DFT results

VNi6Sn (P4/mmm), 119Sn Mössbauer spectrum | r²SCAN | isomer shift at Sn nuclei (CaSnO3 or SnO2 standard): 1.35 mm/s | ΔEQ(Sn): -0.14 mm/s | zz component of the Sn electric-field-gradient tensor in its principal axis system: 1.66 ×10²¹ V/m² | EFG asymmetry parameter η at the Sn site: 0.00